Task: estimate the DFT-r2SCAN result for cubic carbon nitride in No. 215.
Answer: net moment per formula unit 0.00 μB

Task: estimate the r2SCAN+U result for tetragonal Ni<sub>4</sub>VO<sub>5</sub> in No. 87.
Answer: net moment per formula unit 0.00 μB

Q: What does DFT-r2SCAN give for TmBS3 in P63/m (remark: 4f moments left out)?
A: The magnetic moment per formula unit is 0.00 μB.

Q: What does r2SCAN+rVV10 give for orthorhombic Y<sub>2</sub>MnS<sub>4</sub> in No. 36?
A: The total spin moment is 0.00 μB per formula unit.

Task: estimate the DFT-r2SCAN result for orthorhombic Ti<sub>4</sub>SnO<sub>10</sub> in No. 65.
Answer: magnetic moment 0.00 μB/formula unit

Task: estimate the r2SCAN+rVV10 result for cubic BaGe<sub>2</sub>Te<sub>5</sub> in No. 227.
Answer: magnetic moment 0.00 μB/formula unit

Task: estimate the DFT-r2SCAN result for tetragonal Ba<sub>5</sub>Mg<sub>4</sub>In<sub>4</sub> in No. 87.
Answer: magnetic moment 0.63 μB per formula unit

Task: estimate the DFT-HSE06 result for rhombohedral Sc<sub>3</sub>MnN in No. 167 (remark: another spin order may be lower).
Answer: total magnetic moment 4.70 μB per formula unit

Q: What does DFT-r2SCAN give for trigonal Ag<sub>2</sub>Cr<sub>2</sub>TiSe<sub>6</sub> in No. 162 (remark: other calculations of this phase find no net moment)?
A: The total magnetic moment is 6.00 μB/formula unit.

Task: estimate the DFT (LDA) result for cubic gadolinium antimonide in No. 225 (remark: other calculations of this phase find no net moment).
Answer: net magnetisation per formula unit 6.97 μ_B

Task: estimate the r2SCAN+U result for orthorhombic Ni(OH)F in No. 31.
Answer: net magnetic moment 0.00 μB/formula unit

Task: estimate the TPSS result for La2FeAlO6 in P4/mmm (remark: doubtful; another spin order may be lower).
Answer: net magnetisation 2.31 μB per formula unit

Q: What does r2SCAN+U give for monoclinic KMoCl<sub>3</sub> in No. 15?
A: The total magnetic moment per formula unit is 0.00 μB.

Q: What does HSEsol give for Cs2GeTe4 in P21/c?
A: The net magnetisation per formula unit is 0.00 μ_B.

Q: What does vdW-DF3-opt2 give for rhombohedral HgIn<sub>2</sub>Se<sub>2</sub> in No. 166?
A: The net moment is 0.00 μB/formula unit.

Task: estimate the r2SCAN+rVV10 result for GaSn4Sb in P63mc.
Answer: magnetic moment 0.00 μB per formula unit

Task: estimate the DFT-r2SCAN result for orthorhombic aluminum phosphide in No. 55.
Answer: total spin moment per formula unit 0.00 μB

Q: What does DFT-PBEsol give for FeCo5 in Cmmm?
A: The total spin moment is 10.52 μB per formula unit.

Q: What does DFT (LDA) give for orthorhombic TiFePt<sub>2</sub>Ni<sub>4</sub> in No. 47 (remark: another spin order may be lower)?
A: The net magnetic moment is 4.70 μB per formula unit.

Q: What does DFT-PBE give for tetragonal dicobalt boride in No. 140?
A: The magnetic moment is 2.1 μB per formula unit.

Task: estimate the DFT-r2SCAN result for orthorhombic Y<sub>2</sub>VO<sub>5</sub> in No. 62.
Answer: magnetic moment 0.00 μB/formula unit

Task: estimate the DFT-r2SCAN result for tetragonal strontium peroxide in No. 142.
Answer: net moment per formula unit 0.00 μB

Task: estimate the r2SCAN+rVV10 result for 1T-titanium ditelluride.
Answer: total spin moment 0.00 μB/formula unit

Task: estimate the DFT-r2SCAN result for Ba2YbNbO6 in Fm-3m (remark: the magnetic order is undecided).
Answer: magnetic moment 1.0 μB per formula unit

Q: What does r2SCAN+rVV10 give for rhombohedral Fe<sub>6</sub>IrSi in No. 166 (remark: another spin order may be lower)?
A: The net magnetisation is 16.83 μB per formula unit.

Q: What does DFT-PBE give for cubic Co<sub>7</sub>Ni in No. 229?
A: The net moment per formula unit is 12.84 μB.

Q: What does DFT-r2SCAN give for tetragonal Ba<sub>5</sub>SrAuScHf<sub>2</sub>Ti<sub>2</sub>O<sub>18</sub> in No. 119?
A: The magnetic moment per formula unit is 0.00 μB.

Task: estimate the DFT (LDA) result for BaYFe2O5 in P4/mmm (remark: not the ground state).
Answer: net magnetisation per formula unit 7.07 μ_B

Task: estimate the DFT (LDA) result for NiBrI in R3m.
Answer: magnetic moment 0.00 μB/formula unit

Q: What does r2SCAN+rVV10 give for triclinic Y<sub>8</sub>Ge<sub>3</sub>I<sub>8</sub> in No. 2?
A: The net magnetic moment is 0.00 μB per formula unit.

Task: estimate the DFT-r2SCAN result for Ni4Zn4As4H in Cm.
Answer: magnetic moment 0.00 μB/formula unit

Q: What does DFT-r2SCAN give for YNiPb in Pnma?
A: The net magnetisation per formula unit is 0.00 μ_B.